Calculated properties

rhombohedral CuLaO3 [#167], uniaxial strain ε = +2% along [11-20]
functional: PBEsol+DMFT
linear specific heat coefficient γ: 3.600 mJ/(mol K²)

trigonal InNi2CoSb [#156]
functional: PBEsol+DMFT
linear specific heat coefficient γ: 14.150 mJ/(mol K²)